{"compound": "hexagonal NaPd3Tl4Pb", "space_group": "P6/mmm", "method": "r2SCAN", "theoretical band gap [eV]": 0.00}